Computed values

r2SCAN+rVV10 gives cotunnite-type plumbous bromide an RMS atomic displacement (Pb, a axis, 298 K) of 0.172 angstrom, an rms vibrational amplitude of Pb in the b direction at 298 K of 0.160 angstrom, an rms vibrational amplitude of lead in the c direction at 298 K of 0.156 angstrom, an RMS atomic displacement (Br, a axis, 298 K) of 0.147 angstrom, an rms vibrational amplitude of Br in the b direction at 298 K of 0.140 angstrom and an rms vibrational amplitude of bromine in the c direction at 298 K of 0.143 angstrom.
r2SCAN+rVV10 predicts that Rb2EuBr4 in Pbam has a NN Eu–Br separation of 2.97 angstrom and a NN Rb–Br separation of 3.36 angstrom.
r2SCAN meta-GGA gives Cu3POSe3 in Cm (remark: signs depend on the cell's orientation) an ionic contribution to the Pockels coefficient r31 of -1.61 pm/V, an ionic contribution to the Pockels coefficient r53 of -1.21 pm/V, an ionic contribution to the Pockels coefficient r11 of 0.61 pm/V, an ionic contribution to the Pockels coefficient r23 of -0.22 pm/V, an ionic contribution to the Pockels coefficient r42 of 2.46 pm/V and an ionic contribution to the Pockels coefficient r13 of -0.26 pm/V.
r2SCAN meta-GGA predicts that Ni8RhIr2 in C2/m has an EFG V_zz (Rh) of -0.77 ×10²¹ V/m² and an asymmetry parameter η of the Rh EFG tensor of 0.11.
r2SCAN+rVV10 gives Zn3AsI2Cl in Pm an absolute value of the nuclear quadrupole coupling constant of chlorine of 21.0 MHz and a maximum chlorine nuclear quadrupole resonance (NQR) frequency of 10.5 MHz.
PBEsol+DMFT at 600 K, paramagnetic predicts that Co3MnO8 in P63mc has a highest DMFT-calculated instantaneous local moment along the quantization axis of 3.10 μ_B, a max. long-lived local moment m_z (DMFT, PM phase) of 2.85 μ_B and a paramagnetic bandgap E_g calculated with DMFT of 0.0 eV.
HSE06 hybrid DFT predicts that La replacing Hf adjacent to Al replacing Si (La_Hf–Al_Si) in zircon-type hafnium(IV) silicate (remark: Al_Si–La_Hf can rearrange into a lower defect) has a pair binding energy (> 0 is attractive) for (Al_Si–La_Hf) (q = -1) from Al_Si (q = 0) + La_Hf (q = -1) of 0.08 eV.
DFT-LDA predicts that GeGaPSe in P3m1 has a volume per atom of 21.9 A^3/atom.